Within DFT (r2SCAN), monoclinic Ta5TmB12 [No. 10] is found to have a conventional cell volume of 169.2 Å³, a number of atoms in the cell of 18 and a volume per atom of 9.400 Å³.